Simulation summary

Within r2SCAN+rVV10, La$_{6}$PtP$_{2}$Se$_{3}$ (C2/m) is found to have a C$_{44}$ of 55.3 GPa, a C$_{55}$ of 29.6 GPa, a C$_{66}$ of 28.7 GPa, a C$_{15}$ of 6.4 GPa, a C$_{25}$ of -5.5 GPa and a C$_{35}$ of -2.8 GPa.

Within r2SCAN meta-GGA, kagome Fe$_{3}$Sn$_{2}$ is found to have a ρ × λ (worst axis) of 22.3 ×10⁻¹⁶ Ω m² and a transport spin polarization P$_{t}$ of 75 %.

A random alloy of BaMo0.75Zr0.25O3 (P4/mmm) was studied in r2SCAN+U, where its average magnitude of the local Mo spin moment (atomic spheres) equals 1.05 μB.

Within r2SCAN+rVV10, Sr$_{4}$SbAsO (I4mm) is found to have an E above hull of 0.0 meV atom⁻¹, an atomization energy per atom of 4.22 eV/atom, a density of 4.62 g cm⁻³ and a formation energy per atom including spin-orbit coupling of -1.865 eV/atom.

Ag$_{4}$Al intermetallic (Immm) (under an applied pressure of 5 GPa) was studied in PET-OMAD-S (machine-learned potential), where its cell volume per atom equals 16 Å3/atom.

the titanium iron palladium antimonide Ti$_{2}$FePdSb$_{2}$ (I-42d) was studied in HSE06 hybrid DFT, where its cell volume per atom equals 18 Å3/atom.

Within r2SCAN meta-GGA, TbNi4Si (Cmmm) is found to have a CIELAB lightness L* of 82, an a* coordinate in CIELAB color space of 0.00, a CIELAB b* of 6 and a CIELAB chroma C* of 6.

Er(NO$_{3}$)$_{3}$ (P2$_{1}$/c) was studied in r2SCAN+rVV10 (remark: 4f levels left out), where its exfoliation energy (E$_{exf}$) equals 15.7 meV/Å^2, its energy cost per atom of exfoliating a layer equals 17 meV atom⁻¹, its monolayer ionization energy equals 8.62 eV, its monolayer electron affinity χ equals 4.71 eV and its geometric thickness of one layer (without vdW radii) equals 9.56 Å.

In experiments on FeOF (rutile, P42/mnm), the density is 4.58 g/cm³ (X-ray density, X-ray cell). Within r2SCAN+U, FeOF (P2$_{1}$/c) is found to have a rigidity modulus of 49.1 GPa, an E of 130 GPa, a Poisson ratio (ν) of 0.33, a density of 4.58 g cm⁻³, a bulk modulus of 118 GPa and a universal anisotropy of 0.93.

Within r2SCAN meta-GGA, Ni2PtGe (I4/mcm) is found to have a principal component of the electric field gradient at the nickel site of -4.41 ×10²¹ V/m², an EFG asymmetry parameter η at the Ni site of 0.21, a magnitude of C$_{Q}$(Ni) of 17.3 MHz, a highest Ni NQR frequency of 8.71 MHz, a principal component of the electric field gradient at the germanium site of -3.52 ×10²¹ V/m² and an EFG asymmetry parameter η at the Ge site of 0.00.

Within r2SCAN meta-GGA, Y$_{2}$CoGa$_{8}$ intermetallic (P4/mmm) is found to have an average net Bader charge per Y atom of 1.48 e, an average net Bader charge per Co atom of -0.56 e and an average net Bader charge per Ga atom of -0.30 e.

the yttrium magnesium scandium selenide Y$_{3}$MgSc$_{3}$Se$_{8}$ (R-3m) was studied in r2SCAN meta-GGA, where its formation energy per atom equals -1.9 eV/atom.

Bi$_{3}$O$_{2}$Se$_{3}$(001) (I4/mmm) (Se termination above Bi, from the bulk band edges) was studied in HSE06 hybrid DFT, where its conduction band minimum below the vacuum level equals 4.4 eV.

Within r2SCAN+rVV10, cubic TaC (100) on top of hexagonal WS$_{2}$ (0001) (remark: this method failed a lab check: work of separation) is found to have a work of separation of 0.626 J m-2.

BaAu$_{2}$GeSe$_{4}$ (I222) was studied in r2SCAN+rVV10, where its minimum anti-site pair energy equals 1.25 eV.

Pd$_{5}$Sn intermetallic (C2/m) (-1.5% biaxial strain parallel to (010)) was studied in r2SCAN meta-GGA (remark: without LO-TO splitting), where its highest-frequency Γ mode without LO–TO splitting equals 213 cm⁻¹.

Within derived from AMSET without the carriers' screening of phonons (r2SCAN's bands fitted to HSE06's, with spin-orbit coupling), and from the phonons' Boltzmann equation (r2SCAN+rVV10), KAlSb4 (Pnma) is found to have a figure of merit zT at 600 K and optimal hole doping, with κ$_{l}$ scaled from its 300 K value of 0.683.

Pd$_{8}$CuAgIn$_{6}$ intermetallic (I4/mmm) was studied in r2SCAN meta-GGA, where its density equals 10.57 g cm⁻³, its avg. NN distance r$_{NN}$ equals 2.782 Å, its a-axis length equals 4.617 Å, its lattice constant c equals 25.23 Å and its average distance from the Ag site to its 14 nearest neighbors equals 2.934 Å.

the magnesium zinc tungsten nitride MgZn$_{2}$WN$_{4}$ (I-42m) was studied in evGW@r2SCAN, where its calculated bandgap equals 4.2 eV.

Within HSE06 hybrid DFT, the barium lead zirconium oxide Ba$_{2}$PbZr$_{3}$O$_{9}$ (C2) is found to have a calculated bandgap of 4.8 eV.

Cs2ZnCoO4 (Fddd) was studied in r2SCAN+U, where its net magnetization equals 0.0 μB/atom.

Sc$_{2}$Ni$_{2}$Cd$_{3}$ intermetallic (Cmmm) was studied in r2SCAN meta-GGA, where its net magnetization equals 0.0 μB/atom.

Within r2SCAN meta-GGA, TiCoSi (P-62m) is found to have a cell volume per atom of 13 Å3/atom.

Within r2SCAN with HSE06 band edges, Co on Ga's site in NdGa3(BO3)4 (R32) is found to have a zero-phonon line for electron capture in charge state +1 of 5.45 eV, a lattice reorganization energy λ (e⁻ capture, initial q = +1) of 0.81 eV, an avg. phonon energy (e⁻ capture at q = +1) of 106 meV, a Huang–Rhys factor (lower bound) for electron capture in the +1 charge state of 7.6, a configuration-coordinate crossing-point barrier for electron capture by the +1 charge state of 6.66 eV and a free-to-bound emission peak (radiative electron capture, initial q = +1) of 4.64 eV.